compound  symmetry  functional  result
ZnMgBeTe3  No. 156  PET-OMAD-S (machine-learned potential)  cell volume per atom 27.6 Å3/atom
Rb2CaVF6  Fm-3m  PET-OMat, quasi-harmonic to first order (on a structure that the potential relaxed and DFT didn't)  αL (directional avg., 300 K, ML potential) 15.9 10⁻⁶/K; average coefficient of linear thermal expansion between 300 and 1000 K from a machine-learned interatomic potential 17.4 10⁻⁶/K; Grüneisen γ (300 K, ML potential) 1.15; linear thermal expansion coefficient along the a axis at 300 K from a machine-learning potential 15.9 10⁻⁶/K; αb (300 K, MLIP) 15.9 10⁻⁶/K; coefficient of linear thermal expansion parallel to c at 300 K (machine learning force field) 15.9 10⁻⁶/K